First-principles data

[HSE06 + spin-orbit coupling] NaKGeO3 (space group No. 33), holes (remark: The holes are so heavy that they may hop rather than move in bands, which the calculation assumes): maximum S²σ/τ at 300 K = 14 ×10¹⁰ W/(m K² s), maximum S²σ/τ at 600 K = 15 ×10¹⁰ W/(m K² s), maximum S²σ/τ at 900 K = 14 ×10¹⁰ W/(m K² s)
[r2SCAN with HSE06 band edges] TiRh3/SiGe(100) stack (remark: this method failed its lab check): Schottky barrier height for electrons = 0.77 eV, Schottky barrier height for holes = 0.27 eV
[GGA-PBEsol] BiTlMgCl6 (space group No. 149), biaxially strained by +2.4% in the (11-20) plane: lowest optical-branch frequency at the BZ center (negative for an imaginary mode) = 31.23 cm^-1, relative permittivity εr (electronic contribution, averaged over directions) = 3.500, static refractive index n(0) averaged over directions = 1.871
[r2SCAN with HSE06 band edges] Ta3Zr in contact with Al2O3 (remark: a learned potential made the glass; doubtful): Schottky barrier height for holes = 4.617 eV
[r²SCAN] Au2Pd2Sr3Si4 (space group No. 71): interband ε2 at 3 eV = 6.1, interband ε2 at 5 eV = 8.1
[r²SCAN] IrNb8 (space group No. 139): volume-normalised absorption cross-section of a small spherical particle in water over 400–700 nm = 12 μm²/μm³, volume-normalised absorption cross-section of a small spherical particle in water over 700–1350 nm = 3.2 μm²/μm³
[r2SCAN+rVV10] MgPSe3/BiOI bilayer: interlayer binding energy per unit area = 11.37 meV/Å², interlayer distance = 3.727 Å, interfacial dipole step ΔV = 0.006 eV
[r²SCAN] Rh4FeMn3 (space group No. 47): intraband plasma frequency = 3.66 eV, √⟨v_F²⟩ = 4.31 ×10⁵ m/s, product of electrical resistivity ρ and carrier mean free path λ = 17.3 ×10⁻¹⁶ Ω m², ωp,min = 1.66 eV, maximum plasma energy ħω_p = 4.73 eV, ρλ along the most favorable axis = 9.61 ×10⁻¹⁶ Ω m²